First-principles data

- URh2Sn2 [I4/mmm, no. 139]: SevenNet-0 (machine-learned potential) (remark: not the ground state) unit cell volume (10 atoms) 218.2 Å³
- SrNbF6 [Fm-3m, no. 225]: MS2 unit cell volume (Z = 4) 682.8 Å³, volume per atom 21.34 Å³
- Cs2TlBr3 [Immm, no. 71]: vdW-DF2 unit cell volume (Z = 2) 557.3 Å³
- VIr [Cmcm, no. 63]: r²SCAN unit cell volume (16 atoms) 218.7 Å³
- PbAs [P63/mmc]: r2SCAN+rVV10 unit cell volume (4 atoms) 105.7 Å³
- defect chalcopyrite mercury indium selenide: PET-OMAD-S (machine-learned potential) unit cell volume 395.2 Å³, number of formula units Z 2
- lead(II) selenate (PbSeO4) [I4_1/a, no. 88]: r²SCAN unit cell volume 344.6 Å³, number of formula units Z 4
- Pt4Cu3Ga [Pmmm]: r²SCAN unit cell volume 109.4 Å³, number of formula units Z 1
- olivine-type CaYGaO4: HSE unit cell volume (28 atoms) 393.4 Å³
- YPdSi2 [R-3m, no. 166]: vdW-DF3-opt1 unit cell volume (hexagonal axes) 214.3 Å³, number of atoms in the cell 12, volume per atom 17.86 Å³
- SnV16S24 [P-31m, no. 162]: r²SCAN unit cell volume (41 atoms) 687.2 Å³
- LaV2Al20 [Fd-3m, no. 227]: LDA unit cell volume 2966 Å³, number of formula units Z 8, volume per atom 16.12 Å³
- TaZnSi2 [P4/mmm, no. 123]: MS1 unit cell volume (Z = 1) 58.39 Å³
- KTlI2 [R3m, no. 160]: LDA unit cell volume (hexagonal axes) 471.6 Å³, number of formula units Z 3
- V4Pt [R-3m, no. 166]: PET-MAD-S 1.6 (machine-learned potential) unit cell volume (hexagonal axes) 202.6 Å³, number of formula units Z 3
- Ag4LiI5 [R-3m, no. 166]: MACE-MPA-0 (machine-learned potential) unit cell volume (hexagonal axes) 870.6 Å³, number of atoms in the cell 30